Simulation summary

[r2SCAN+rVV10 shifted to the HSE06 gap] SnSrSe2 in Pmc21: n_∞ = 3.32, high-frequency dielectric constant = 11.1, real part of the complex refractive index at 589 nm = 3.86, long-wavelength refractive-index anisotropy = 0.763, optical birefringence at 589 nm = 1.221, direct absorption onset at α = 1 μm⁻¹ = 0.88 eV
[r2SCAN shifted to the HSE06 gap] ordered In0.5Ga0.5N in I-42d: n_∞ = 2.47, high-frequency dielectric constant = 6.09, real part of the complex refractive index at 589 nm = 2.61, long-wavelength refractive-index anisotropy = 0.017, optical birefringence at 589 nm = 0.043, direct absorption onset at α = 1 μm⁻¹ = 1.54 eV
[r2SCAN+rVV10 shifted to the HSE06 gap] LaTlI in P-3m1: n_∞ = 3.51, high-frequency dielectric constant = 12.3, real part of the complex refractive index at 589 nm = 3.52, long-wavelength refractive-index anisotropy = 0.369, optical birefringence at 589 nm = 0.061, direct absorption onset at α = 1 μm⁻¹ = 1.28 eV
[r2SCAN shifted to the HSE06 gap] UNa2SiO6 in I41/acd: n_∞ = 1.75, high-frequency dielectric constant = 3.08, real part of the complex refractive index at 589 nm = 1.79, long-wavelength refractive-index anisotropy = 0.039, optical birefringence at 589 nm = 0.036, Abbe number V_d = 32
[r2SCAN+rVV10 shifted to the HSE06 gap] Li4AuI5 in R3m: n_∞ = 1.97, high-frequency dielectric constant = 3.86, real part of the complex refractive index at 589 nm = 2.16, long-wavelength refractive-index anisotropy = 0.057, optical birefringence at 589 nm = 0.243, direct absorption onset at α = 1 μm⁻¹ = 2.18 eV
[r2SCAN+rVV10 shifted to the HSE06 gap] C18H32Cl2N2O4 in P-1: n_∞ = 1.70, high-frequency dielectric constant = 2.91, real part of the complex refractive index at 589 nm = 1.76, long-wavelength refractive-index anisotropy = 0.311, optical birefringence at 589 nm = 0.427, direct absorption onset at α = 1 μm⁻¹ = 3.38 eV
[r2SCAN+U shifted to the HSE06 gap] MnYNa2O4 in C2/c: n_∞ = 1.88, high-frequency dielectric constant = 3.54, real part of the complex refractive index at 589 nm = 1.93, long-wavelength refractive-index anisotropy = 0.176, optical birefringence at 589 nm = 0.202, Abbe number V_d = 26
[r2SCAN+U shifted to the HSE06 gap] Ti4Ca4O11 in P1: n_∞ = 2.46, high-frequency dielectric constant = 6.06, real part of the complex refractive index at 589 nm = 2.47, long-wavelength refractive-index anisotropy = 0.125, optical birefringence at 589 nm = 0.768, direct absorption onset at α = 1 μm⁻¹ = 1.12 eV
[r2SCAN+rVV10 shifted to the HSE06 gap] C7H9N in C2/c: n_∞ = 1.72, high-frequency dielectric constant = 2.97, real part of the complex refractive index at 589 nm = 1.76, long-wavelength refractive-index anisotropy = 0.336, optical birefringence at 589 nm = 0.377, Abbe number V_d = 27
[r2SCAN shifted to the HSE06 gap] SnCuYSeS2 in Cmcm: n_∞ = 3.02, high-frequency dielectric constant = 9.11, real part of the complex refractive index at 589 nm = 3.46, long-wavelength refractive-index anisotropy = 0.280, optical birefringence at 589 nm = 0.432, direct absorption onset at α = 1 μm⁻¹ = 2.33 eV
[r2SCAN+U shifted to the HSE06 gap] CrGaLiO4 in C2/c: n_∞ = 2.18, high-frequency dielectric constant = 4.73, real part of the complex refractive index at 589 nm = 2.39, long-wavelength refractive-index anisotropy = 0.240, optical birefringence at 589 nm = 0.348, direct absorption onset at α = 1 μm⁻¹ = 2.31 eV
[r2SCAN+rVV10 shifted to the HSE06 gap] C17H15BrO3 in P-1: n_∞ = 1.89, high-frequency dielectric constant = 3.58, real part of the complex refractive index at 589 nm = 2.07, long-wavelength refractive-index anisotropy = 0.376, optical birefringence at 589 nm = 0.693, direct absorption onset at α = 1 μm⁻¹ = 2.57 eV
[r2SCAN+rVV10 shifted to the HSE06 gap] Cd3CaRb4Br12 in Im-3m: n_∞ = 1.83, high-frequency dielectric constant = 3.36, real part of the complex refractive index at 589 nm = 1.89, Abbe number V_d = 21, direct absorption onset at α = 1 μm⁻¹ = 3.49 eV, calculated onset energy in excess of the band gap E_g = 0.53 eV
[r2SCAN+rVV10 shifted to the HSE06 gap] InScSrBr6 in P-31c: n_∞ = 1.94, high-frequency dielectric constant = 3.76, real part of the complex refractive index at 589 nm = 2.03, long-wavelength refractive-index anisotropy = 0.016, optical birefringence at 589 nm = 0.014, Abbe number V_d = 13
[r2SCAN shifted to the HSE06 gap] Ra2ScTaO6 in Fm-3m: n_∞ = 2.08, high-frequency dielectric constant = 4.33, real part of the complex refractive index at 589 nm = 2.13, Abbe number V_d = 34, direct absorption onset at α = 1 μm⁻¹ = 4.78 eV, calculated onset energy in excess of the band gap E_g = 0.09 eV
[r2SCAN shifted to the HSE06 gap] CaCd5O6 in C2/m: n_∞ = 2.18, high-frequency dielectric constant = 4.77, real part of the complex refractive index at 589 nm = 2.31, long-wavelength refractive-index anisotropy = 0.002, optical birefringence at 589 nm = 0.002, direct absorption onset at α = 1 μm⁻¹ = 2.75 eV
[r2SCAN+U+rVV10 shifted to the HSE06 gap] Tl2VBr2Cl4 in C2/m: n_∞ = 2.29, high-frequency dielectric constant = 5.26, real part of the complex refractive index at 589 nm = 2.74, long-wavelength refractive-index anisotropy = 0.067, optical birefringence at 589 nm = 0.344, direct absorption onset at α = 1 μm⁻¹ = 1.78 eV
[r2SCAN shifted to the HSE06 gap + SOC] ScBi2K3S6 in C2/m: n_∞ = 2.69, high-frequency dielectric constant = 7.25, real part of the complex refractive index at 589 nm = 3.17, long-wavelength refractive-index anisotropy = 0.349, optical birefringence at 589 nm = 0.667, direct absorption onset at α = 1 μm⁻¹ = 2.34 eV
[r2SCAN shifted to the HSE06 gap] Li2AgRuF8 in Cmmm: n_∞ = 2.38, high-frequency dielectric constant = 5.68, long-wavelength refractive-index anisotropy = 1.666, optical birefringence at 589 nm = 4.133, direct absorption onset at α = 1 μm⁻¹ = 1.35 eV
[r2SCAN+rVV10 shifted to the HSE06 gap] NaSbSe2 in C2/c: n_∞ = 3.21, high-frequency dielectric constant = 10.3, real part of the complex refractive index at 589 nm = 3.70, long-wavelength refractive-index anisotropy = 0.403, optical birefringence at 589 nm = 0.543, direct absorption onset at α = 1 μm⁻¹ = 1.15 eV
[r2SCAN+U shifted to the HSE06 gap] MnSn(PO4)2 in P21/m: n_∞ = 1.70, high-frequency dielectric constant = 2.89, real part of the complex refractive index at 589 nm = 1.72, long-wavelength refractive-index anisotropy = 0.017, optical birefringence at 589 nm = 0.017, Abbe number V_d = 46
[r2SCAN+rVV10 shifted to the HSE06 gap] CeTlP2Se6 in P21/c: n_∞ = 2.54, high-frequency dielectric constant = 6.44, real part of the complex refractive index at 589 nm = 2.67, long-wavelength refractive-index anisotropy = 0.125, optical birefringence at 589 nm = 0.140, direct absorption onset at α = 1 μm⁻¹ = 3.19 eV
[r2SCAN+rVV10 shifted to the HSE06 gap] CsSb2 in C2/m: n_∞ = 2.90, high-frequency dielectric constant = 8.39, real part of the complex refractive index at 589 nm = 3.86, long-wavelength refractive-index anisotropy = 0.590, optical birefringence at 589 nm = 1.287, direct absorption onset at α = 1 μm⁻¹ = 1.63 eV
[r2SCAN+U+rVV10 shifted to the HSE06 gap] vivianite (Fe3(PO4)2·8H2O): n_∞ = 1.63, high-frequency dielectric constant = 2.66, real part of the complex refractive index at 589 nm = 1.65, long-wavelength refractive-index anisotropy = 0.031, optical birefringence at 589 nm = 0.032, Abbe number V_d = 62 [observed: refractive index 1.579, size of the birefringence 0.047 (vivianite, at 589 nm)]
[r2SCAN shifted to the HSE06 gap] Hf3Ni4Bi2Sb2 in I-42m: n_∞ = 4.28, high-frequency dielectric constant = 18.3, real part of the complex refractive index at 589 nm = 5.09, long-wavelength refractive-index anisotropy = 0.102, optical birefringence at 589 nm = 0.018, direct absorption onset at α = 1 μm⁻¹ = 1.23 eV
[r2SCAN+rVV10 shifted to the HSE06 gap] C14H8Cl2CuO4 in P21/c: n_∞ = 1.91, high-frequency dielectric constant = 3.64, real part of the complex refractive index at 589 nm = 1.99, long-wavelength refractive-index anisotropy = 0.358, optical birefringence at 589 nm = 0.390, Abbe number V_d = 12
[r2SCAN shifted to the HSE06 gap] Na2AlRh2O6 in C2/m: n_∞ = 2.31, high-frequency dielectric constant = 5.35, real part of the complex refractive index at 589 nm = 2.28, long-wavelength refractive-index anisotropy = 0.666, optical birefringence at 589 nm = 1.230, direct absorption onset at α = 1 μm⁻¹ = 1.99 eV
[r2SCAN shifted to the HSE06 gap] LaCN2F in P21/m: n_∞ = 2.00, high-frequency dielectric constant = 4.01, real part of the complex refractive index at 589 nm = 2.05, long-wavelength refractive-index anisotropy = 0.544, optical birefringence at 589 nm = 0.602, Abbe number V_d = 27
[r2SCAN+rVV10 shifted to the HSE06 gap] CdIn4As4S in R3m: n_∞ = 3.27, high-frequency dielectric constant = 10.7, real part of the complex refractive index at 589 nm = 3.55, long-wavelength refractive-index anisotropy = 0.156, optical birefringence at 589 nm = 0.093, direct absorption onset at α = 1 μm⁻¹ = 0.54 eV
[r2SCAN+U shifted to the HSE06 gap] Re2CoRa4O12 in R-3m: n_∞ = 2.31, high-frequency dielectric constant = 5.31, real part of the complex refractive index at 589 nm = 2.44, long-wavelength refractive-index anisotropy = 0.037, optical birefringence at 589 nm = 0.038, Abbe number V_d = 11
[r2SCAN shifted to the HSE06 gap] NaBaAsF6 in P312: n_∞ = 1.56, high-frequency dielectric constant = 2.42, real part of the complex refractive index at 589 nm = 1.58, long-wavelength refractive-index anisotropy = 0.001, optical birefringence at 589 nm = 0.000, Abbe number V_d = 38
[r2SCAN shifted to the HSE06 gap] Yb4OCl6 in P63mc: n_∞ = 1.94, high-frequency dielectric constant = 3.76, real part of the complex refractive index at 589 nm = 2.00, long-wavelength refractive-index anisotropy = 0.029, optical birefringence at 589 nm = 0.036, Abbe number V_d = 18